Calculated properties

## K2Cd3O4 (C2/c, No. 15)
DFT-r2SCAN results
K 3p PDOS per atom integrated over occupied states: 6.0
occupied K 3p band centre relative to the VBM: -12.62 eV
Cd 4d PDOS per atom integrated over occupied states: 9.9
occupied Cd 4d band centre relative to the VBM: -6.64 eV
O 2p PDOS per atom integrated over occupied states: 5.3
occupied O 2p band centre relative to the VBM: -1.42 eV

## 2H-NbSe2, +4.5% (0001) biaxial strain
HSE06+D3(BJ) results
lowest ω_opt(Γ) (< 0 if imaginary): 17.29 cm^-1

## LaAlO3 (Cmcm, No. 63), Al-on-La antisite defect (Al_La), 8e (0.33, 0, 0)
r2SCAN with HSE06 band edges results
trap level Et − Ev (1+/0): 1.30 eV
trap depth Ec − Et (1+/0): 4.78 eV
trap level Et − Ev (0/1-): 5.08 eV
trap depth Ec − Et (0/1-): 1.00 eV
trap level Et − Ev (1-/2-): 5.98 eV
trap depth Ec − Et (1-/2-): 0.10 eV

## Y3Te2Se2 (C2/m, No. 12), (001) facet
r2SCAN+rVV10 results
work function φ: 4.05 eV